Simulation summary

With DFT-HSE06, we obtain for a vacancy of Si next to a vacancy of Si in zinc-blende SiGe (F-43m) (an ordered alloy) (remark: v_Si–v_Si(0) can rearrange into a lower defect; v_Si–v_Si can rearrange into a lower defect; another spin is within 0.1 eV) a total magnetisation (charge state 0) of 0 μB.

With DFT-r2SCAN, we obtain for zirconium aluminum arsenide (Zr2AlAs) (Amm2) a 4d-projected local density of states at the Fermi level per eV per zirconium atom of 0.45, a 3p-projected local density of states at the Fermi level per eV per aluminum atom of 0.077, a 4s-projected local density of states at the Fermi level per eV per arsenic atom of 0.006 and a 4p-projected local density of states at the Fermi level per eV per arsenic atom of 0.050.

With r²SCAN with HSE06 band edges, we obtain for interstitial Sr in Sr6TiO8 (Fm-3m) (in the growth that favours it most) (remark: further charges may be stable) a formation energy at the VBM for charge state +2 of -7.58 eV and a formation energy at the VBM for charge state +1 of -4.18 eV.

Calculations on cesium lithium copper bromide (CsLi2Cu2Br6) (C2/m) with r²SCAN+U+rVV10 yield an electric field gradient Vzz at Cs of 6.05 ×10²¹ V/m², an asymmetry parameter of the electric field gradient at Cs of 0.72, a magnitude of the Cs quadrupole coupling constant of 0.502 MHz, a highest zero-field quadrupole resonance frequency of the Cs nuclei of 0.102 MHz, an electric field gradient Vzz at Li of 0.03 ×10²¹ V/m² and an electric field gradient Vzz at Cu of -8.74 ×10²¹ V/m².